First-principles data

r2SCAN+rVV10 run on ganomalite-type Pb₃Ca₂Si₃O₁₁ finished: net magnetic moment = 0.00 μB per formula unit